Computed values

r2SCAN meta-GGA predicts that the V_O^× defect in Ba2NdCu3O6 [P4/mmm] (4i, frac. coords. 0 0.5 0.13, μ_O at the O-rich limit) has a unrelaxed formation energy of 3.37 eV and a change of net moment without 4f moments of 0.0 μB.